According to r²SCAN+rVV10, TiW₂ intermetallic (space group P3̄m1) has a unit cell volume of 47.40 Å³ and a number of formula units Z of 1.

According to PBEsol, ThIn intermetallic (space group Fd3̄m) has a unit cell volume (16 atoms) of 441.9 Å³ and a volume per atom of 27.62 Å³.